First-principles data

When CdTiO3 (cadmium metatitanate) (space group I4/mcm) is calculated with vdW-DF-C09, the volume of the unit cell is 219.7 Å³ and the number of atoms in the cell is 20.

When Ge2Sn (space group I41/amd) is calculated with GFN1-xTB (tight binding), the volume of the conventional unit cell is 321.0 Å³ and the number of atoms in the cell is 12.

When Sr7Cu16CdO24 (space group P2/m) is calculated with r2SCAN+U, the unit cell volume (Z = 1) is 625.0 Å³.

We ran PBE+D3(BJ) on InTe (indium(II) telluride) (space group P-6m2) and found that its conventional cell volume (8 atoms) is 281.5 Å³.